Compound & Symmetry & System & experimental value & Functional & Remark & Result \\
\hline
L12 FePt$_3$ & - & - & - & DFT (r2SCAN) & - & B$_0$ 250 GPa \\
WC-type ZrTe(10$\bar{1}$1) grown on cubic TiC(100), fit 2 & - & - & - & r2SCAN+rVV10 & - & shortest film–substrate distance 2.25 Å \\
Sc$_4$FeAl$_3$ & P4/mmm & - & - & DFT (r2SCAN) & - & NN Sc–Fe separation 2.77 Å; NN Sc–Al separation 2.92 Å \\
cubic Ir(110) grown on cubic C(111), fit 4 & - & - & - & r2SCAN+rVV10 & - & shortest film–substrate distance 2.08 Å \\
ZrCoRhGa & F$\bar{4}$3m & - & - & DFT (r2SCAN) & - & average Bader volume of Zr 12.5 Å3; average Bader volume of Co 13.9 Å3; average Bader volume of Rh 19.2 Å3; average Bader volume of Ga 13.9 Å3 \\
Sr$_3$GaP$_3$ & Pnma & - & - & hybrid DFT (HSE06) & - & calculated E$_g$^dir 1.18 eV; calculated SOC-corrected band gap 1.17 eV \\
ScPaGe$_2$O$_8$ & I$\bar{4}$m2 & - & - & DFT (r2SCAN) & - & hull distance 41 meV atom⁻¹; atomisation energy per atom 6.23 eV atom⁻¹; mass density 6.10 g/cm^3; heat of formation with spin-orbit effects included -2.827 eV atom⁻¹ \\
Sc$_2$MnPd$_5$ & Pbam & - & - & DFT (r2SCAN) & - & μ_0M_s 0.42 T; spin polarisation at the Fermi level -76 % \\
vacancy-ordered double perovskite Cs$_2$TcCl$_6$ & Fm$\bar{3}$m & at 300 K & - & r2SCAN+rVV10 & - & frequency below which phonons contribute 50% of κ$_L$ in 100 nm grains 34 cm^-1; frequency below which phonons contribute 90% of κ$_L$ in 100 nm grains 70 cm^-1 \\
Ba$_2$TmReO$_6$ & Fm$\bar{3}$m & - & - & DFT (r2SCAN) & - & interband contribution to ε$_2$ at 0.5 eV 0.78; interband contribution to ε$_2$ at 0.75 eV 0.19; interband contribution to ε$_2$ at 1 eV 0.05; interband contribution to ε$_2$ at 1.25 eV 0.00; interband contribution to ε$_2$ at 1.5 eV 0.00; interband contribution to ε$_2$ at 2 eV 0.00 \\
V$_3$W$_3$Al$_2$ & R32 & - & - & DFT (r2SCAN) & - & N(E$_F$) with SOC 0.87 per eV per atom; binding energy per atom relative to free atoms (SOC included) 5.65 eV atom⁻¹ \\
YPb2 & I41/amd & - & YPb2 (phase not stated): formation enthalpy = -111.7 kJ/mol (direct isoperibol calorimetry) & r2SCAN+SOC & - & ΔH$_f$ -0.3 eV atom⁻¹ \\
Pd5AgTe & P4/mmm & - & - & DFT (r2SCAN) & - & volume per atom 17 A^3/atom \\
non-crystalline Si$_{0.75}$Zr$_{0.25}$ON$_{0.667}$ & - & - & - & DFT (r2SCAN) & a learned potential made the glass & DC dielectric constant 9.86 \\
ZrPt$_4$In & Cmcm & - & - & DFT (r2SCAN) & - & per-atom electron population of the occupied In(5p) states 2.0; indium 5p band centre (filled states only, Fermi level at zero) -3.61 eV \\
RbAcCuO$_3$ & C2/m & - & - & r2SCAN+U & - & EFG V$_{zz}$ (Rb) -6.20 ×10²¹ V/m²; EFG asymmetry (Rb) 0.03; Rb quadrupolar coupling magnitude 20.0 MHz; highest Rb NQR frequency 10.0 MHz; EFG V$_{zz}$ (Cu) 3.24 ×10²¹ V/m²; EFG asymmetry (Cu) 0.05 \\
CaCuP & P6$_3$/mmc & Cu on the Ca site & - & hybrid DFT (HSE06) & - & (-/0) level relative to the valence band maximum 0.01 eV; (-/0) level's depth below the conduction band minimum 0.40 eV \\
Hf$_2$TiNi$_9$ & P4/mmm & - & - & DFT (r2SCAN) & - & interband contribution to ε$_2$ at 0.5 eV 9.2; interband contribution to ε$_2$ at 0.75 eV 8.2; interband contribution to ε$_2$ at 1 eV 15; interband contribution to ε$_2$ at 1.25 eV 30; interband contribution to ε$_2$ at 1.5 eV 43; interband contribution to ε$_2$ at 2 eV 52 \\
NaCuBr$_4$ & P2$_1$/c & - & - & r2SCAN+rVV10 shifted to the HSE06 gap & - & static index of refraction (electronic only) 2.70; optical dielectric constant 7.30; refractive index at a wavelength of 589 nm 2.40; birefringence in the long-wavelength limit 0.743; refractive-index anisotropy at 589 nm 0.859; threshold energy for direct absorption of 1 per micrometer 1.16 eV \\
Y2InGa2Sb5 & I4mm & - & - & MACE-MPA-0 (machine-learned potential) & - & volume per atom 28 A^3/atom \\
beta-TaON & - & O vacancy defect & - & r2SCAN with HSE06 band edges & further charges may be stable & zero-phonon line energy E$_{ZPL}$ for capture of a hole by the defect with charge +1 2.23 eV; structural relaxation energy after a defect of charge +1 captures a hole 0.66 eV; mean phonon energy of the q → q + 1 hole-capture transition with q = +1 49 meV; lower bound on the Huang–Rhys factor S for hole capture in charge state +1 13.3; classical nonradiative hole-trapping barrier (defect charge +1 before capture) 0.94 eV; peak photon energy emitted if hole capture by the +1 charge state is radiative 1.57 eV \\
SnSi$_4$C$_5$ & I$\bar{4}$ & - & - & DFT-PBEsol & - & low-frequency dielectric constant 11 \\
Ba$_7$Zr(BO$_3$)$_6$ & R$\bar{3}$ & substitutional Ho on the Ba site, site 3a at 0 0 0 & - & r2SCAN with HSE06 band edges & further charges may be stable & zero-phonon line energy E$_{ZPL}$ for capture of a hole by the defect with charge 0 4.47 eV; structural relaxation energy after a defect of charge 0 captures a hole 1.25 eV; mean phonon energy of the q → q + 1 hole-capture transition with q = 0 80 meV; lower bound on the Huang–Rhys factor S for hole capture in charge state 0 15.7; classical nonradiative hole-trapping barrier (defect charge 0 before capture) 2.09 eV; peak photon energy emitted if hole capture by the 0 charge state is radiative 3.23 eV \\
face-centered cubic Pb(110) grown on rhombohedral KYS$_2$(10$\bar{1}$4) & - & - & - & r2SCAN+rVV10 & - & shortest film–substrate distance 2.89 Å; interface dipole potential 0.597 eV \\